First-principles data

compound	symmetry	system	method	remark	result
Y6TeO12	R-3	Sb on Te's site	DD-RSH-CAM	further charges may be stable	acceptor ionization energy (0/−) 1.65 eV; transition level ε(0/−) measured down from the CBM 4.62 eV
ordered CdTe0.5Se0.5	I-42d	Sm atom occupying a Cd lattice site	HSE06	4f levels left out	transition level ε(+/0) measured from the VBM 1.45 eV; donor ionization energy (+/0) 0.01 eV
Tb3Cu3Sb4	I-43d	H interstitial	r²SCAN with HSE06 band edges	4f levels left out	transition level ε(+/0) measured from the VBM 0.57 eV; donor ionization energy (+/0) 0.01 eV
La(CO3)F	P-62m	F vacancy, site 1a at 0 0 0	r²SCAN with HSE06 band edges	The perfect crystal gains by a distortion that a defect or a carrier set off in another calculation, so it is probably unstable at 0 K, and these numbers are for the undistorted form; From another starting structure this defect rearranged the whole cell, so a lower form exists, its energies are upper limits, and its levels may be wrong	transition level ε(+/0) measured from the VBM 4.78 eV; donor ionization energy (+/0) 2.06 eV; acceptor ionization energy (0/−) 5.81 eV; transition level ε(0/−) measured down from the CBM 1.02 eV
silicon	-	C–Cr complex (C_Si–Cr_i)	r2SCAN	-	transition level ε(+/0) measured from the VBM 0.28 eV
2H-molybdenum disulfide	P63/mmc	W interstitial	r²SCAN+rVV10 with HSE06 band edges	further charges may be stable	transition level ε(3+/2+) measured from the VBM 0.34 eV; transition level ε(3+/2+) measured down from the CBM 1.14 eV; transition level ε(2+/+) measured from the VBM 0.67 eV; transition level ε(2+/+) measured down from the CBM 0.81 eV; transition level ε(+/−) measured from the VBM 1.05 eV; transition level ε(+/−) measured down from the CBM 0.43 eV
ordered Cd0.25Zn0.75Te	P-43m	F atom occupying a Te lattice site	r²SCAN+rVV10 with HSE06 band edges	-	transition level ε(+/−) measured from the VBM 1.11 eV; transition level ε(+/−) measured down from the CBM 0.93 eV
Sr5Ga6O14	P21/c	Ga self-interstitial	r²SCAN with HSE06 band edges	further charges may be stable	transition level ε(3+/+) measured from the VBM 2.64 eV; transition level ε(3+/+) measured down from the CBM 2.12 eV
Al4GeO8	C2/m	N on O's site, site 4i at 0.44 0 0.08	r²SCAN with HSE06 band edges	further charges may be stable	acceptor ionization energy (0/−) 2.90 eV; transition level ε(0/−) measured down from the CBM 3.05 eV
Mg2CdSeS2	Cmc21	Cd vacancy defect	DD-RSH-CAM	-	transition level ε(4+/3+) measured from the VBM 0.02 eV; transition level ε(4+/3+) measured down from the CBM 4.26 eV; transition level ε(3+/2+) measured from the VBM 0.28 eV; transition level ε(3+/2+) measured down from the CBM 4.00 eV; transition level ε(2+/0) measured from the VBM 1.69 eV; transition level ε(2+/0) measured down from the CBM 2.59 eV
ordered Mg0.125Cd0.875O	P3m1	In atom occupying a Cd lattice site, Wyckoff site 1b, x = 1/3, y = 2/3, z = 0.49	DD-RSH-CAM	-	transition level ε(+/0) measured from the VBM 2.19 eV; donor ionization energy (+/0) 0.02 eV
Ba2HfTiO6	P4mm	Ti-on-Hf antisite defect	HSE06	further charges may be stable	transition level ε(2+/0) measured from the VBM 0.38 eV; transition level ε(2+/0) measured down from the CBM 3.68 eV; acceptor ionization energy (0/−) 3.62 eV; transition level ε(0/−) measured down from the CBM 0.44 eV
ordered In0.5Ga0.5N	Pmc21	O atom occupying a N lattice site, Wyckoff position 2b at (0.5, 0.36, 0.14)	r²SCAN with HSE06 band edges	further charges may be stable	transition level ε(+/0) measured from the VBM 1.57 eV; donor ionization energy (+/0) 0.01 eV
Ga(IO3)3	P63	interstitial Li	r²SCAN with HSE06 band edges	further charges may be stable	transition level ε(+/0) measured from the VBM 3.54 eV; donor ionization energy (+/0) 1.37 eV
ordered W0.5Mo0.5S2	P-6m2	H interstitial	r²SCAN+rVV10 with HSE06 band edges	further charges may be stable	transition level ε(+/0) measured from the VBM 0.90 eV; donor ionization energy (+/0) 0.47 eV
BaTb2S4	Pnma	Ba self-interstitial	r²SCAN+rVV10 with HSE06 band edges	further charges may be stable; 4f levels left out	transition level ε(2+/+) measured from the VBM 2.45 eV; transition level ε(2+/+) measured down from the CBM 0.13 eV; transition level ε(+/0) measured from the VBM 2.55 eV; donor ionization energy (+/0) 0.03 eV
melt-quenched amorphous InGaZnO (atomic ratio In:Ga:Zn:O = 14.3:14.3:14.3:57.1)	-	Ta atom occupying a Ga site, arithmetic mean over sites	HSE06	this method failed its lab check; a learned potential made the glass; often metastable	transition level ε(2+/0) measured from the VBM 3.19 eV; transition level ε(2+/0) measured down from the CBM -0.44 eV
Hf2(CN2)N2	P-3m1	interstitial N	HSE06	further charges may be stable	transition level ε(3+/+) measured from the VBM 0.71 eV; transition level ε(3+/+) measured down from the CBM 2.83 eV; transition level ε(+/−) measured from the VBM 1.19 eV; transition level ε(+/−) measured down from the CBM 2.36 eV; transition level ε(−/2−) measured from the VBM 2.33 eV; transition level ε(−/2−) measured down from the CBM 1.21 eV
tetragonal lead tellurite	-	vanadium atom occupying a Te lattice site	DD-RSH-CAM	further charges may be stable	transition level ε(+/0) measured from the VBM 2.61 eV; acceptor ionization energy (0/−) 3.65 eV
InGa2Te3	C2/m	Br atom occupying a Te lattice site, crystallographic site 4i, (x, y, z) = (0.47, 0, 0.68)	DD-RSH-CAM	-	transition level ε(+/−) measured from the VBM 1.14 eV; transition level ε(+/−) measured down from the CBM 0.66 eV
LiMg2RuH7	P63/mmc	Ru-on-Mg antisite defect	HSE06	further charges may be stable	acceptor ionization energy (0/−) 3.23 eV; transition level ε(0/−) measured down from the CBM 1.31 eV; transition level ε(−/2−) measured from the VBM 3.55 eV; transition level ε(−/2−) measured down from the CBM 0.99 eV; transition level ε(2−/3−) measured from the VBM 4.03 eV; transition level ε(2−/3−) measured down from the CBM 0.52 eV
4H-silicon carbide	-	Be–Cl complex (Be_Si–Cl_C)	HSE06	-	transition level ε(+/0) measured from the VBM 2.61 eV; donor ionization energy (+/0) 0.53 eV; acceptor ionization energy (0/−) 2.84 eV; transition level ε(0/−) measured down from the CBM 0.30 eV
CuScSb2S5	Cmc21	Sc-on-Sb antisite defect, crystallographic site 4a located at 0, 0.35, 0.78	HSE06	further charges may be stable	transition level ε(0/2−) measured from the VBM 1.54 eV; transition level ε(0/2−) measured down from the CBM 0.04 eV
Cu2MoSe4	P-42m	H interstitial	HSE06	further charges may be stable	transition level ε(+/0) measured from the VBM 0.61 eV; donor ionization energy (+/0) 0.74 eV
o-hafnium oxide	Pca21	Sc atom occupying a Hf lattice site	PBE0	the host may rearrange around Sc_Hf(+1)	transition level ε(+/0) measured from the VBM 0.89 eV
Sr3P6O6N8	P-3	N vacancy, site 6g at 0.03 0.33 0.39	r²SCAN with HSE06 band edges	further charges may be stable	transition level ε(+/−) measured from the VBM 3.15 eV; transition level ε(+/−) measured down from the CBM 2.87 eV; transition level ε(−/2−) measured from the VBM 4.41 eV; transition level ε(−/2−) measured down from the CBM 1.60 eV; transition level ε(2−/3−) measured from the VBM 5.01 eV; transition level ε(2−/3−) measured down from the CBM 1.00 eV
TlTaS3	Pnma	S vacancy, site 4c at 0.25 0.25 0.79	HSE06	further charges may be stable	transition level ε(2+/+) measured from the VBM 1.07 eV; transition level ε(2+/+) measured down from the CBM 0.02 eV; transition level ε(+/0) measured from the VBM 1.09 eV; donor ionization energy (+/0) 0.00 eV
GaAl2Sb3	Cc	Sb-on-Ga antisite defect	HSE06	further charges may be stable	transition level ε(2+/+) measured from the VBM 0.54 eV; transition level ε(2+/+) measured down from the CBM 1.05 eV; transition level ε(+/0) measured from the VBM 0.87 eV; donor ionization energy (+/0) 0.71 eV
BaSrZn2O2Se2	P3m1	Al on Zn's site, site 1c at 2/3 1/3 0.77	r²SCAN with HSE06 band edges	-	transition level ε(+/0) measured from the VBM 3.11 eV; donor ionization energy (+/0) 0.03 eV
rocksalt calcium selenide	Fm-3m	As atom occupying a Se lattice site	r²SCAN+rVV10 with HSE06 band edges	-	transition level ε(+/0) measured from the VBM 0.33 eV; donor ionization energy (+/0) 2.64 eV; acceptor ionization energy (0/−) 1.03 eV; transition level ε(0/−) measured down from the CBM 1.93 eV
ordered ZnTe0.2Se0.8	I-4m2	Se vacancy defect, 4f position, fractional coordinates 0, 0.5, 0.65	DD-RSH-CAM	further charges may be stable	transition level ε(2+/0) measured from the VBM 1.39 eV; transition level ε(2+/0) measured down from the CBM 1.22 eV
AgCd2AlS4	I-42m	Fe atom occupying an Al lattice site	HSE06	further charges may be stable	acceptor ionization energy (0/−) 1.54 eV; transition level ε(0/−) measured down from the CBM 0.93 eV